DFT results

Task: estimate the r2SCAN+rVV10 result for Pd2SbPo (P-6m2).
Answer: net magnetic moment 0.00 μB/formula unit

Q: What does r2SCAN+U give for LiV₂F₆ (P321)?
A: The total magnetic moment is 5.00 μB per formula unit.

Task: estimate the WC result for CoMg (Pm-3m) (remark: another spin order may be lower).
Answer: magnetic moment 0.67 μB per formula unit

Task: estimate the r²SCAN result for TlSnF₃ (R3m).
Answer: magnetic moment 0.00 μB per formula unit

Task: estimate the r²SCAN result for CsAgF₄ (I4/mcm).
Answer: total spin moment 0.00 μB/formula unit

Task: estimate the PBEsol+SOC result for Rh₃Co (Pm-3m).
Answer: net magnetic moment 2.72 μB/formula unit

Task: estimate the r2SCAN+rVV10 result for Cs₃In₄Sb₄ (I4/mmm).
Answer: total spin moment per formula unit 0.00 μB

Q: What does r²SCAN give for SrCa2CdPb2 (P-3m1)?
A: The total magnetic moment is 0.00 μB per formula unit.

Q: What does r2SCAN+U+rVV10 give for Co₂ClF₃ (R-3m) (remark: the magnetic order is undecided)?
A: The total spin moment is 6.0 μB/formula unit.

Task: estimate the GGA-PBE result for Be₂SiO₄ (I-42d).
Answer: magnetic moment 0.00 μB per formula unit

Q: What does r2SCAN+rVV10 give for RbSb₂O₃I (R3m)?
A: The magnetic moment is 0.00 μB per formula unit.

Task: estimate the OFR2 result for FeIr₃ (Pm-3m).
Answer: magnetic moment 0.00 μB per formula unit